Computed values

Crystal  Space group  Case  Theory  Result
Bi₂Te₂Se  R3̄m  two-dimensional (2D) nanosheet, 1L nanosheet  DFT (LDA)  cleavage energy 0.29 J/m²
defect chalcopyrite zinc aluminum selenide  -  -  PET-OMAD-S+D3(BJ) (machine-learned potential)  mean lattice thermal conductivity at 300 K 6.739 W/(m K); lattice thermal conductivity across the c axis at 300 K 6.594 W/(m K); lattice thermal conductivity along the c axis at 300 K 7.030 W/(m K); mean lattice thermal conductivity at 300 K with a single isotope of each element 6.982 W/(m K)
BiFeF₆  R3̄  -  r²SCAN+U  density 5.17 g/cm³; energy above competing phases 54 meV/atom
KAsH₂  Cm  -  r²SCAN+rVV10  calculated band gap 2.28 eV